First-principles data

r2SCAN+rVV10 predicts that CsNaNp2Cl8 in C2/m has an E_hull of 64 meV per atom, a cohesion energy of 4.24 eV per atom, a density of 4.46 g/cm³ and an E_form (SOC) of -2.346 eV per atom.
r²SCAN gives Sc4MgIr3 in R-3m (remark: metallic, and in good metals electrons carry most of the heat) a K/μ of 2.13, a compressional wave velocity of 4.89 km s⁻¹, a transverse speed of sound of 2.63 km s⁻¹, an average sound velocity of 2.94 km s⁻¹, a θD of 337 K and a κL,min of 0.84 W/(m K).